First-principles data

With PBE0, we obtain for the complex formed by aluminum incorporated on the zirconium sublattice and a hydrogen interstitial in ordered Hf0.5Zr0.5O2 (Pc, No. 7) (an ordered alloy) a transition level above valence band (+1/0) of 0.87 eV and a transition level above valence band (0/-2) of 4.81 eV. Calculations on lithium incorporated on the magnesium sublattice in SnMgN2 (Pna21, No. 33) with r2SCAN with HSE06 band edges (remark: further charges may be stable) yield a transition level above valence band (0/-1) of 0.74 eV and a transition level below conduction band (0/-1) of 1.53 eV. Calculations on the complex formed by sodium incorporated on the calcium sublattice and a fluorine vacancy defect in alpha-CaF2 with r²SCAN yield a transition level above valence band (+1/0) of -0.10 eV, a transition level above valence band (0/-1) of 7.13 eV and a transition level above valence band (-1/-2) of 8.19 eV. Calculations on Zn on Ag's site in AgZn2AlSe4 (I-42m) with r2SCAN with HSE06 band edges yield a transition level above valence band (+1/0) of 2.19 eV and a transition level below conduction band (+1/0) of 0.02 eV. Calculations on a niobium vacancy defect in baddeleyite-type NbON with r2SCAN with HSE06 band edges yield a transition level above valence band (+3/+1) of 1.30 eV, a transition level below conduction band (+3/+1) of 1.47 eV, a transition level above valence band (+1/-5) of 1.91 eV and a transition level below conduction band (+1/-5) of 0.85 eV. With HSE06, we obtain for interstitial H in quartz-type BAsO4 (P3121) a transition level above valence band (+1/-1) of 4.02 eV and a transition level below conduction band (+1/-1) of 2.54 eV. With r2SCAN with HSE06 band edges, we obtain for phosphorus incorporated on the nitrogen sublattice in AlN (F-43m, No. 216) (remark: further charges may be stable) a transition level above valence band (+1/0) of 1.25 eV and a transition level below conduction band (+1/0) of 3.30 eV. With HSE06, we obtain for Te vacancy in Ag2SiTe3 (Cc) (site 4a at 0.39 0.42 0.11) a transition level above valence band (0/-1) of 1.01 eV and a transition level below conduction band (0/-1) of 0.10 eV.